[r2SCAN+U] Sr3Cr(BO3)3 (R-3), at 600 K: frequency at which the normalised accumulated lattice thermal conductivity for 100 nm crystallites reaches 50% = 63 cm⁻¹, frequency at which the normalised accumulated lattice thermal conductivity for 100 nm crystallites reaches 90% = 206 cm⁻¹
[r²SCAN] Sr3SiP4 (Pnma), T = 300 K: frequency at which the normalised accumulated lattice thermal conductivity for 100 nm crystallites reaches 50% = 48 cm⁻¹, frequency at which the normalised accumulated lattice thermal conductivity for 100 nm crystallites reaches 90% = 129 cm⁻¹
[r2SCAN+rVV10] RbGdS2 (R-3m), T = 600 K: frequency at which the normalised accumulated lattice thermal conductivity for 100 nm crystallites reaches 50% = 59 cm⁻¹, frequency at which the normalised accumulated lattice thermal conductivity for 100 nm crystallites reaches 90% = 111 cm⁻¹
[r2SCAN+U] ZnCo3O7 (R-3), at 600 K: frequency at which the normalised accumulated lattice thermal conductivity for 100 nm crystallites reaches 50% = 81 cm⁻¹, frequency at which the normalised accumulated lattice thermal conductivity for 100 nm crystallites reaches 90% = 249 cm⁻¹
[r²SCAN] CuPS3 (P42/mnm), T = 300 K: frequency at which the normalised accumulated lattice thermal conductivity for 100 nm crystallites reaches 50% = 45 cm⁻¹, frequency at which the normalised accumulated lattice thermal conductivity for 100 nm crystallites reaches 90% = 87 cm⁻¹
[r²SCAN] Ca5Ge3O11 (P-1), T = 300 K: frequency at which the normalised accumulated lattice thermal conductivity for 100 nm crystallites reaches 50% = 66 cm⁻¹, frequency at which the normalised accumulated lattice thermal conductivity for 100 nm crystallites reaches 90% = 227 cm⁻¹
[r²SCAN] AgSb5O13 (Cmcm), T = 300 K: frequency at which the normalised accumulated lattice thermal conductivity for 100 nm crystallites reaches 50% = 110 cm⁻¹, frequency at which the normalised accumulated lattice thermal conductivity for 100 nm crystallites reaches 90% = 289 cm⁻¹
[r²SCAN] Mg2ZrO4 (C2/m), T = 600 K: frequency at which the normalised accumulated lattice thermal conductivity for 100 nm crystallites reaches 50% = 104 cm⁻¹, frequency at which the normalised accumulated lattice thermal conductivity for 100 nm crystallites reaches 90% = 386 cm⁻¹
[r²SCAN] InRuO4 (P2/c), T = 600 K: frequency at which the normalised accumulated lattice thermal conductivity for 100 nm crystallites reaches 50% = 91 cm⁻¹, frequency at which the normalised accumulated lattice thermal conductivity for 100 nm crystallites reaches 90% = 262 cm⁻¹
[r²SCAN] La2Zn2SbAsO2 (P4mm), T = 300 K: frequency at which the normalised accumulated lattice thermal conductivity for 100 nm crystallites reaches 50% = 66 cm⁻¹, frequency at which the normalised accumulated lattice thermal conductivity for 100 nm crystallites reaches 90% = 332 cm⁻¹
[r²SCAN] CsV3O8 (P21/m), at 600 K: frequency at which the normalised accumulated lattice thermal conductivity for 100 nm crystallites reaches 50% = 57 cm⁻¹, frequency at which the normalised accumulated lattice thermal conductivity for 100 nm crystallites reaches 90% = 571 cm⁻¹
[r2SCAN+rVV10] RbLuS2 (R-3m), at 300 K: frequency at which the normalised accumulated lattice thermal conductivity for 100 nm crystallites reaches 50% = 67 cm⁻¹, frequency at which the normalised accumulated lattice thermal conductivity for 100 nm crystallites reaches 90% = 121 cm⁻¹
[r²SCAN] Ba2CePtO6 (Fm-3m), T = 600 K: frequency at which the normalised accumulated lattice thermal conductivity for 100 nm crystallites reaches 50% = 103 cm⁻¹, frequency at which the normalised accumulated lattice thermal conductivity for 100 nm crystallites reaches 90% = 294 cm⁻¹
[r2SCAN+U] Mg2NiTa2O8 (C2/c), T = 300 K: frequency at which the normalised accumulated lattice thermal conductivity for 100 nm crystallites reaches 50% = 75 cm⁻¹, frequency at which the normalised accumulated lattice thermal conductivity for 100 nm crystallites reaches 90% = 337 cm⁻¹
[r2SCAN+U] LiMn4O8 (P212121), at 300 K: frequency at which the normalised accumulated lattice thermal conductivity for 100 nm crystallites reaches 50% = 87 cm⁻¹, frequency at which the normalised accumulated lattice thermal conductivity for 100 nm crystallites reaches 90% = 162 cm⁻¹
[r²SCAN] Gd2Si2O7 (C2/m), T = 300 K: frequency at which the normalised accumulated lattice thermal conductivity for 100 nm crystallites reaches 50% = 79 cm⁻¹, frequency at which the normalised accumulated lattice thermal conductivity for 100 nm crystallites reaches 90% = 324 cm⁻¹
[r²SCAN] LaTaO4 (C2/c), T = 600 K: frequency at which the normalised accumulated lattice thermal conductivity for 100 nm crystallites reaches 50% = 83 cm⁻¹, frequency at which the normalised accumulated lattice thermal conductivity for 100 nm crystallites reaches 90% = 442 cm⁻¹
[r²SCAN] SrSeO4 (Cmcm), T = 300 K: frequency at which the normalised accumulated lattice thermal conductivity for 100 nm crystallites reaches 90% = 142 cm⁻¹
[r2SCAN+rVV10] KAlH4P4O14 (P-1), T = 300 K: frequency at which the normalised accumulated lattice thermal conductivity for 100 nm crystallites reaches 50% = 69 cm⁻¹
[r2SCAN+rVV10] Ba5Se4S (Immm), T = 600 K: frequency at which the normalised accumulated lattice thermal conductivity for 100 nm crystallites reaches 50% = 55 cm⁻¹, frequency at which the normalised accumulated lattice thermal conductivity for 100 nm crystallites reaches 90% = 94 cm⁻¹
[r2SCAN+U] Fe4O3F5 (Cmcm), at 600 K: frequency at which the normalised accumulated lattice thermal conductivity for 100 nm crystallites reaches 50% = 96 cm⁻¹, frequency at which the normalised accumulated lattice thermal conductivity for 100 nm crystallites reaches 90% = 268 cm⁻¹
[r2SCAN+U] NiCo2SiO4 (Cm), at 600 K: frequency at which the normalised accumulated lattice thermal conductivity for 100 nm crystallites reaches 50% = 71 cm⁻¹, frequency at which the normalised accumulated lattice thermal conductivity for 100 nm crystallites reaches 90% = 165 cm⁻¹
[r²SCAN] ZrAsO4 (Cm), T = 600 K: frequency at which the normalised accumulated lattice thermal conductivity for 100 nm crystallites reaches 50% = 69 cm⁻¹, frequency at which the normalised accumulated lattice thermal conductivity for 100 nm crystallites reaches 90% = 304 cm⁻¹
[r²SCAN] Sr3CaSn4O12 (Pm), T = 300 K: frequency at which the normalised accumulated lattice thermal conductivity for 100 nm crystallites reaches 50% = 79 cm⁻¹, frequency at which the normalised accumulated lattice thermal conductivity for 100 nm crystallites reaches 90% = 363 cm⁻¹